formula & symmetry & functional & highest thickness-shear piezoelectric coupling K² [%] & maximum effective transverse piezoelectric coefficient e$_{31}$,f [C/m2] & highest piezoelectric harvester figure of merit [GPa] \\
\hline
Zn$_4$CdSe$_5$ & P3m1 & r²SCAN & 0.3 & 0.11 & 0.15 \\
AlSrGeH & P3m1 & r²SCAN & 2.0 & 0.37 & 0.88 \\
ZnS & P3m1 & r²SCAN & 0.5 & 0.14 & 0.3 \\
half-Heusler BiRhZr & - & r²SCAN & 2.8 & 0.71 & 2.3 \\
BiMg$_2$BaSb & P3m1 & r2SCAN+rVV10 and r2SCAN & 0.0 & 0.01 & 0 \\
In$_2$Zn$_3$Te$_6$ & R3 & r2SCAN+rVV10 and r2SCAN & 0.9 & 0.16 & 0.26 \\
SnCdAsP & I2$_1$2$_1$2$_1$ & r2SCAN+rVV10 and r2SCAN & 0.1 & 0.08 & 0 \\
Be$_2$ZnTe$_3$ & Cc & r²SCAN & 0.9 & 0.19 & 0.4 \\
BaCO$_3$ & R3m & r²SCAN & 9.5 & 0.37 & 2.0 \\
Pr$_4$K$_5$Si$_4$O$_{16}$F & I$\bar{4}$ & r²SCAN & 0.1 & 0.20 & 0.41 \\
AlGaCu$_2$Se$_4$ & I$\bar{4}$ & r²SCAN & 0.0 & 0.05 & 0 \\
Ti$_3$Ba$_4$O$_{10}$ & Fmm2 & r²SCAN & 59.0 & 4.79 & 35.4 \\